Calculations on TaPd (space group P4/nmm) with PET-MAD-S 1.6 (machine-learned potential) yield a cell volume V of 65.48 Å³, a number of atoms in the cell of 4 and a volume per atom of 16.37 Å³.
With DFT-r2SCAN, we obtain for hexagonal ScVC2 (space group P63/mmc, no. 194) a cell volume V of 84.80 Å³ and a number of formula units Z of 2.